Calculated properties

Compound & Symmetry & Case & Theory & Result \\
\hline
Rb2W2O7 & P21/c, #14 & - & HSE06 & computed minimum direct band gap 4.50 eV; computed SOC-corrected band gap 3.90 eV; computed direct gap E_g,dir with spin-orbit coupling included 4.47 eV \\
gamma-CuMoO4 & - & - & r2SCAN & square root of the a-axis mean-square displacement of O at 298 K 0.096 angstrom; O rms displacement from equilibrium along b, ⟨u_b²⟩^(1/2), at 298 K 0.113 angstrom; 298 K rms displacement ⟨u_c²⟩^(1/2) of oxygen atoms 0.109 angstrom \\
Rb2KHg3Bi2 & R-3m, #166 & at the lattice parameters of Rb2KAu3Bi2 & HSE06 & computed energy gap 0.00 eV \\
BaCo4Ge6 & I-42m & - & r2SCAN & logarithmic volume derivative of the magnetic moment 11.7; bulk modulus B 118 GPa \\